SiC, Co migration by the interstitial mechanism, 4H, charge 0, unpaired electrons: 1 by r2SCAN meta-GGA (remark: this method missed its lab check) -> migration barrier (within the (0 0 1) plane) 1.86 eV
MoS2, H migration by the interstitial mechanism, bulk 2H, charge +1 by RPA+ on HSE06's orbitals (remark: The program warned of gap_may_close; this method missed its lab check) -> migration barrier (within the (0 0 1) plane) 0.30 eV
La3YS4 [C2/m], S_i diffusion, path: the easiest by r2SCAN on a learned potential's paths -> migration barrier 0.88 eV
indium oxide, interstitial vanadium diffusion, bixbyite, 5+ charge state by RPA+ on HSE06's orbitals (remark: this method missed its lab check) -> migration barrier (in all three dimensions) 1.60 eV
germanium, Ru_i diffusion, diamond-cubic, neutral charge state, unpaired electrons: 2 by RPA+ on r2SCAN's orbitals (remark: r2SCAN's gap at that k-point is only 0.46 eV in one structure, and the RPA is unsure at small gaps) -> migration barrier (in all three dimensions) 0.47 eV
yttrium fluoride [Pnma], Zr_i diffusion, orthorhombic, 4+ charge state by r2SCAN meta-GGA (remark: The lowest form's or the saddle's largest moves, in the smaller cell and then in HSE06, add up to over 0.8 Å, so HSE06's value is less sure) -> migration barrier (along [0 1 0]) 1.48 eV, upper bound on the migration barrier (in all three dimensions) 1.86 eV
Al2O3, Ga migration by the interstitial mechanism, corundum, charge +3 by r2SCAN meta-GGA (remark: this method missed its lab check) -> migration barrier (in all three dimensions) 2.74 eV
gallium antimonide [F-43m], O_i diffusion, zinc-blende, neutral charge state by r2SCAN meta-GGA -> migration barrier (in all three dimensions) 1.33 eV